With r²SCAN, we obtain for Nb3Ho2Ge4 (Pnma, No. 62) a states at the Fermi level of 0.33 per eV per atom.
Calculations on Zr4N3S (P63/mmc) with r²SCAN yield a states at the Fermi level of 0.31 per eV per atom.